Computed values

Crystal  Symmetry  System  Functional  Remark  Result
CsPaOS2  P21/m  at a temperature of 300 K  r2SCAN+rVV10  -  lattice component of thermal conductivity (κ_l) 1.1 W m⁻¹ K⁻¹; isotopically pure κ_ph 1.1 W m⁻¹ K⁻¹; lattice thermal conductivity at a grain size of 100 nm 0.93 W m⁻¹ K⁻¹; phonon thermal diffusivity 0.85 mm²/s; volumetric heat capacity at constant volume 1.27 MJ/(m³ K); heat-capacity-weighted anharmonic phonon linewidth as a percentage of frequency 3.9
calcium orthotellurate (Ca3TeO6)  R-3  at a temperature of 300 K  DFT (r2SCAN)  -  lattice contribution to the thermal conductivity parallel to a 3.5 W m⁻¹ K⁻¹; κ_L,b 3.5 W m⁻¹ K⁻¹; c-axis lattice thermal conductivity 3.1 W m⁻¹ K⁻¹
YbClF  P4/nmm  at a temperature of 300 K  DFT (r2SCAN)  -  lattice component of thermal conductivity (κ_l) 2.8 W m⁻¹ K⁻¹; isotopically pure κ_ph 2.8 W m⁻¹ K⁻¹; lattice thermal conductivity at a grain size of 100 nm 2.1 W m⁻¹ K⁻¹; phonon thermal diffusivity 1.3 mm²/s; volumetric heat capacity at constant volume 2.24 MJ/(m³ K); heat-capacity-weighted anharmonic phonon linewidth as a percentage of frequency 3.4
Sn3GeO8  Immm  at a temperature of 300 K  DFT (r2SCAN)  -  lattice contribution to the thermal conductivity parallel to a 34 W m⁻¹ K⁻¹; κ_L,b 22 W m⁻¹ K⁻¹; c-axis lattice thermal conductivity 23 W m⁻¹ K⁻¹
ErNbO4  C2/c  at 300 K  DFT (r2SCAN)  -  lattice component of thermal conductivity (κ_l) 5.1 W m⁻¹ K⁻¹; isotopically pure κ_ph 5.1 W m⁻¹ K⁻¹; lattice thermal conductivity at a grain size of 100 nm 3.8 W m⁻¹ K⁻¹; phonon thermal diffusivity 2.0 mm²/s; volumetric heat capacity at constant volume 2.62 MJ/(m³ K); heat-capacity-weighted anharmonic phonon linewidth as a percentage of frequency 2.4
CrSnMoO6  P42nm  at a temperature of 300 K  r2SCAN+U  -  lattice component of thermal conductivity (κ_l) 23 W m⁻¹ K⁻¹; isotopically pure κ_ph 24 W m⁻¹ K⁻¹; lattice thermal conductivity at a grain size of 100 nm 11 W m⁻¹ K⁻¹; phonon thermal diffusivity 8.5 mm²/s; volumetric heat capacity at constant volume 2.72 MJ/(m³ K); heat-capacity-weighted anharmonic phonon linewidth as a percentage of frequency 0.91
Ca2MnRhO6  P21/m  at 300 K  r2SCAN+U  -  lattice component of thermal conductivity (κ_l) 7.0 W m⁻¹ K⁻¹; isotopically pure κ_ph 7.1 W m⁻¹ K⁻¹; lattice thermal conductivity at a grain size of 100 nm 5.1 W m⁻¹ K⁻¹; phonon thermal diffusivity 2.3 mm²/s; volumetric heat capacity at constant volume 3.00 MJ/(m³ K); heat-capacity-weighted anharmonic phonon linewidth as a percentage of frequency 1.7
epsilon-NiIn  -  at a temperature of 600 K  DFT (r2SCAN)  metallic, and in good metals electrons carry most of the heat; by r2SCAN, their part is 89 W/(m K) at 300 K; the lattice part leaves out scattering by electrons, so may be too high  lattice component of thermal conductivity (κ_l) 2.7 W m⁻¹ K⁻¹; isotopically pure κ_ph 2.7 W m⁻¹ K⁻¹; lattice thermal conductivity at a grain size of 100 nm 2.3 W m⁻¹ K⁻¹; phonon thermal diffusivity 1.1 mm²/s; volumetric heat capacity at constant volume 2.40 MJ/(m³ K); heat-capacity-weighted anharmonic phonon linewidth as a percentage of frequency 3.0